DFT results

Cs2S2O6 (P63mc)
functional: r2SCAN
frequency of the most intense Raman mode: 267 1/cm
percentage share of the strongest Raman line in the spectrum's area: 33
differential Raman cross section per unit volume of the strongest line: 88 ×10⁻⁹ per cm per sr
total Raman scattering efficiency: 260 ×10⁻⁹ per cm per sr
average electronic dielectric constant: 2.33

Zr2NiRuSb2 (I-42d, no. 122)
functional: r2SCAN
frequency of the most intense Raman mode: 216 1/cm
percentage share of the strongest Raman line in the spectrum's area: 18
differential Raman cross section per unit volume of the strongest line: 2300 ×10⁻⁹ per cm per sr
total Raman scattering efficiency: 13000 ×10⁻⁹ per cm per sr
average electronic dielectric constant: 17.47

CuGa5S8 (C2, no. 5)
functional: r2SCAN
frequency of the most intense Raman mode: 369 1/cm
percentage share of the strongest Raman line in the spectrum's area: 17
differential Raman cross section per unit volume of the strongest line: 840 ×10⁻⁹ per cm per sr
total Raman scattering efficiency: 4900 ×10⁻⁹ per cm per sr
average electronic dielectric constant: 6.15

ZnIn2Te2S2 (P1, no. 1)
functional: r²SCAN+rVV10 and r²SCAN
frequency of the most intense Raman mode: 142 1/cm
percentage share of the strongest Raman line in the spectrum's area: 39
differential Raman cross section per unit volume of the strongest line: 5800 ×10⁻⁹ per cm per sr
total Raman scattering efficiency: 15000 ×10⁻⁹ per cm per sr
average electronic dielectric constant: 7.28